DFT results

With DFT-r2SCAN, we obtain for BaMgSbF (P4/nmm) a volume of the unit cell of 208.7 Å³ and a number of formula units Z of 2.
With SevenNet-0 (machine-learned potential), we obtain for BeZnCd₂S₄ (P4̄2m) a volume of the unit cell (Z = 1) of 169.9 Å³ and a volume per atom of 21.24 Å³.